Computed values

Bi2ZnSnO6 [P2_1/c] / r2SCAN / average electron effective mass 0.89 m0
TmMoO4Br [P-1] / r2SCAN / average electron effective mass 2.00 m0
Sr2TlInCl6 [R3] / PBEsol / average electron effective mass 0.91 m0
C12H18Cl2N2O2 [P-1] / r2SCAN+rVV10 / average electron effective mass 3.70 m0
AsOF [Cc], biaxially strained by +3% in the (100) plane, cell otherwise fixed / r2SCAN+D3(BJ) / average electron effective mass 0.91 m0
ZnAl2O4 spinel [Fd-3m], +2.4% biaxial strain in the (111) plane / HSE06 / average electron effective mass 0.35 m0
C8H10KNO6S [P-1] / r2SCAN+rVV10 / average electron effective mass 5.20 m0
C20H8I2Mn2O8S2 [P-1] / r2SCAN+rVV10 / average electron effective mass 2.68 m0